Computed values

| compound | symmetry | method | remark | result | measured |
|---|---|---|---|---|---|
| Sr3SmRhO6 | R-3c | HSE06 | 4f levels left out | calculated smallest direct band-gap energy Eg,dir 4.01 eV | - |
| Mn₂NF | Pna2₁ | r²SCAN | - | calculated smallest direct band-gap energy Eg,dir 1.50 eV | - |
| Cu₂BaO₂ | I4₁/amd | r²SCAN | - | calculated smallest direct band-gap energy Eg,dir 1.58 eV | - |
| NH₄LuP₂O₇ | P2₁/c | r²SCAN | - | calculated smallest direct band-gap energy Eg,dir 5.82 eV | - |
| RbSbBrF3 | P-1 | HSE06+D3 | - | calculated smallest direct band-gap energy Eg,dir 4.98 eV; calculated SOC-corrected band gap 4.72 eV; mass density 4.40 g cm⁻³; formation energy ΔEcp relative to the most competing phases -17 meV per atom | density = 4.23 g/cm³ (triclinic, single crystal, measured density) |
| C19H17NaO19Zn3 | P1 | r2SCAN+rVV10 | - | calculated smallest direct band-gap energy Eg,dir 3.80 eV | - |
| Au₂Sb₃Xe₂F₁₉ | P-1 | HSE06 | - | calculated smallest direct band-gap energy Eg,dir 1.45 eV; calculated SOC-corrected band gap 1.36 eV; calculated smallest same-k valence-to-conduction gap with SOC 1.42 eV | - |
| CdBiO₂Cl | P4mm | HSE06 | - | calculated smallest direct band-gap energy Eg,dir 3.97 eV | - |
| K₄HCl₂F | P2/m | HSE06 | - | calculated smallest direct band-gap energy Eg,dir 5.68 eV; calculated SOC-corrected band gap 5.36 eV | - |
| C₁₅H₉NO₂ | P-1 | HSE06 | - | calculated smallest direct band-gap energy Eg,dir 1.63 eV; calculated SOC-corrected band gap 1.63 eV | - |
| In₂AgNaO₄ | P6₃/mmc | HSE06 | - | calculated smallest direct band-gap energy Eg,dir 2.97 eV; calculated SOC-corrected band gap 2.09 eV | - |
| NbBa₃As₃O | Pnma | HSE06 | - | calculated smallest direct band-gap energy Eg,dir 1.65 eV; calculated SOC-corrected band gap 1.57 eV | - |
| Cs3Ag2F9 | P-3m1 | r²SCAN | - | calculated smallest direct band-gap energy Eg,dir 1.37 eV | - |
| PBr3 | Pnma | HSE06 | - | calculated smallest direct band-gap energy Eg,dir 4.14 eV; calculated SOC-corrected band gap 3.97 eV | - |
| IrSnSe | Pbca | HSE06 | - | calculated smallest direct band-gap energy Eg,dir 1.24 eV; calculated SOC-corrected band gap 1.20 eV | - |
| InSc₃O₆ | R3 | HSE06 | - | calculated smallest direct band-gap energy Eg,dir 5.67 eV | - |